Within r2SCAN, Mg2Ag5Al in Pbam, no. 55 is found to have an interband part of Im ε(ω) at a photon energy of 0.5 eV of 57, an interband part of Im ε(ω) at a photon energy of 0.75 eV of 30, an interband part of Im ε(ω) at a photon energy of 1 eV of 15, an interband part of Im ε(ω) at a photon energy of 1.25 eV of 12, an interband part of Im ε(ω) at a photon energy of 1.5 eV of 16 and an interband part of Im ε(ω) at a photon energy of 2 eV of 16. Within r2SCAN, YPd2Ag3 in P6/mmm, no. 191 is found to have an interband part of Im ε(ω) at a photon energy of 3 eV of 13 and an interband part of Im ε(ω) at a photon energy of 5 eV of 4.6. Y5Ni2Au2 in Cmce, no. 64 was studied in r2SCAN, where its interband part of Im ε(ω) at a photon energy of 3 eV equals 11 and its interband part of Im ε(ω) at a photon energy of 5 eV equals 4.8. TaRu4Ga3 in I4/mmm, no. 139 was studied in r2SCAN, where its interband part of Im ε(ω) at a photon energy of 0.5 eV equals 14, its interband part of Im ε(ω) at a photon energy of 0.75 eV equals 12, its interband part of Im ε(ω) at a photon energy of 1 eV equals 12, its interband part of Im ε(ω) at a photon energy of 1.25 eV equals 10, its interband part of Im ε(ω) at a photon energy of 1.5 eV equals 13 and its interband part of Im ε(ω) at a photon energy of 2 eV equals 17. Within r2SCAN, SrNiRhAs2 in I-4m2, no. 119 is found to have an interband part of Im ε(ω) at a photon energy of 0.5 eV of 48, an interband part of Im ε(ω) at a photon energy of 0.75 eV of 36, an interband part of Im ε(ω) at a photon energy of 1 eV of 17, an interband part of Im ε(ω) at a photon energy of 1.25 eV of 16, an interband part of Im ε(ω) at a photon energy of 1.5 eV of 11 and an interband part of Im ε(ω) at a photon energy of 2 eV of 8.6. Pd2AgAu3 in Fddd, no. 70 was studied in r2SCAN, where its interband part of Im ε(ω) at a photon energy of 0.5 eV equals 34, its interband part of Im ε(ω) at a photon energy of 0.75 eV equals 16, its interband part of Im ε(ω) at a photon energy of 1 eV equals 19, its interband part of Im ε(ω) at a photon energy of 1.25 eV equals 18, its interband part of Im ε(ω) at a photon energy of 1.5 eV equals 17 and its interband part of Im ε(ω) at a photon energy of 2 eV equals 15. ordered Sr0.5Ca0.5AuP in P-3m1, no. 164 was studied in r2SCAN, where its interband part of Im ε(ω) at a photon energy of 0.5 eV equals 11, its interband part of Im ε(ω) at a photon energy of 0.75 eV equals 12, its interband part of Im ε(ω) at a photon energy of 1 eV equals 7.2, its interband part of Im ε(ω) at a photon energy of 1.25 eV equals 5.7, its interband part of Im ε(ω) at a photon energy of 1.5 eV equals 5.0 and its interband part of Im ε(ω) at a photon energy of 2 eV equals 13. Within r2SCAN, Ca6Ag5Al in Immm is found to have an interband part of Im ε(ω) at a photon energy of 0.5 eV of 91, an interband part of Im ε(ω) at a photon energy of 0.75 eV of 37, an interband part of Im ε(ω) at a photon energy of 1 eV of 12, an interband part of Im ε(ω) at a photon energy of 1.25 eV of 6.1, an interband part of Im ε(ω) at a photon energy of 1.5 eV of 4.0 and an interband part of Im ε(ω) at a photon energy of 2 eV of 6.1. Within r²SCAN+rVV10, InZrTe2 in R3m, no. 160 is found to have an interband part of Im ε(ω) at a photon energy of 3 eV of 12 and an interband part of Im ε(ω) at a photon energy of 5 eV of 9.7. Ag2Au6Ge in Cmmm was studied in r2SCAN, where its interband part of Im ε(ω) at a photon energy of 3 eV equals 7.1 and its interband part of Im ε(ω) at a photon energy of 5 eV equals 5.4. Within r2SCAN, Sr2InSn in P2_1/m, no. 11 is found to have an interband part of Im ε(ω) at a photon energy of 0.5 eV of 3.1, an interband part of Im ε(ω) at a photon energy of 0.75 eV of 5.6, an interband part of Im ε(ω) at a photon energy of 1 eV of 7.6, an interband part of Im ε(ω) at a photon energy of 1.25 eV of 14, an interband part of Im ε(ω) at a photon energy of 1.5 eV of 13 and an interband part of Im ε(ω) at a photon energy of 2 eV of 18. BaCa2MgNi in P4/mmm, no. 123 was studied in r2SCAN, where its interband part of Im ε(ω) at a photon energy of 0.5 eV equals 29, its interband part of Im ε(ω) at a photon energy of 0.75 eV equals 26, its interband part of Im ε(ω) at a photon energy of 1 eV equals 23, its interband part of Im ε(ω) at a photon energy of 1.25 eV equals 20, its interband part of Im ε(ω) at a photon energy of 1.5 eV equals 17 and its interband part of Im ε(ω) at a photon energy of 2 eV equals 12. Within r2SCAN, Sc2Au4Al3 in Cmce, no. 64 is found to have an interband part of Im ε(ω) at a photon energy of 0.5 eV of 96, an interband part of Im ε(ω) at a photon energy of 0.75 eV of 75, an interband part of Im ε(ω) at a photon energy of 1 eV of 53, an interband part of Im ε(ω) at a photon energy of 1.25 eV of 33, an interband part of Im ε(ω) at a photon energy of 1.5 eV of 21 and an interband part of Im ε(ω) at a photon energy of 2 eV of 14. Within r2SCAN, ScCoCuAl in F-43m is found to have an interband part of Im ε(ω) at a photon energy of 3 eV of 9.3 and an interband part of Im ε(ω) at a photon energy of 5 eV of 11. FeIr3 in Pm-3m was studied in r2SCAN, where its interband part of Im ε(ω) at a photon energy of 3 eV equals 17 and its interband part of Im ε(ω) at a photon energy of 5 eV equals 8.1. Within r²SCAN+rVV10, SrNiBi2 in P4/nmm, no. 129 is found to have an interband part of Im ε(ω) at a photon energy of 3 eV of 4.5 and an interband part of Im ε(ω) at a photon energy of 5 eV of 8.6. Within r2SCAN, Rb2YZn3F12 in R-3m, no. 166 is found to have an interband part of Im ε(ω) at a photon energy of 3 eV of 0.13 and an interband part of Im ε(ω) at a photon energy of 5 eV of 0.02. Within r²SCAN+rVV10, CaGa2Sb2 in P6_3/mmc, no. 194 is found to have an interband part of Im ε(ω) at a photon energy of 3 eV of 25 and an interband part of Im ε(ω) at a photon energy of 5 eV of 10. Within r2SCAN, LaSc2Ag2Sn2 in R-3m is found to have an interband part of Im ε(ω) at a photon energy of 3 eV of 14 and an interband part of Im ε(ω) at a photon energy of 5 eV of 8.4. Within r2SCAN, YZrGe in P4/nmm is found to have an interband part of Im ε(ω) at a photon energy of 0.5 eV of 38, an interband part of Im ε(ω) at a photon energy of 0.75 eV of 25, an interband part of Im ε(ω) at a photon energy of 1 eV of 22, an interband part of Im ε(ω) at a photon energy of 1.25 eV of 16, an interband part of Im ε(ω) at a photon energy of 1.5 eV of 18 and an interband part of Im ε(ω) at a photon energy of 2 eV of 16. La2PdPt3As4 in P-4m2, no. 115 was studied in r2SCAN, where its interband part of Im ε(ω) at a photon energy of 0.5 eV equals 38, its interband part of Im ε(ω) at a photon energy of 0.75 eV equals 42, its interband part of Im ε(ω) at a photon energy of 1 eV equals 37, its interband part of Im ε(ω) at a photon energy of 1.25 eV equals 21, its interband part of Im ε(ω) at a photon energy of 1.5 eV equals 13 and its interband part of Im ε(ω) at a photon energy of 2 eV equals 14. Within r2SCAN, Mg4Ag3Sn in R-3m, no. 166 is found to have an interband part of Im ε(ω) at a photon energy of 0.5 eV of 54, an interband part of Im ε(ω) at a photon energy of 0.75 eV of 41, an interband part of Im ε(ω) at a photon energy of 1 eV of 32, an interband part of Im ε(ω) at a photon energy of 1.25 eV of 38, an interband part of Im ε(ω) at a photon energy of 1.5 eV of 42 and an interband part of Im ε(ω) at a photon energy of 2 eV of 24. Within r2SCAN, Y5RuCu4 in P4/mmm, no. 123 is found to have an interband part of Im ε(ω) at a photon energy of 3 eV of 6.8 and an interband part of Im ε(ω) at a photon energy of 5 eV of 9.0. Ca4Ag2Au5 in P2/m, no. 10 was studied in r2SCAN, where its interband part of Im ε(ω) at a photon energy of 0.5 eV equals 59, its interband part of Im ε(ω) at a photon energy of 0.75 eV equals 32, its interband part of Im ε(ω) at a photon energy of 1 eV equals 20, its interband part of Im ε(ω) at a photon energy of 1.25 eV equals 15, its interband part of Im ε(ω) at a photon energy of 1.5 eV equals 15 and its interband part of Im ε(ω) at a photon energy of 2 eV equals 11.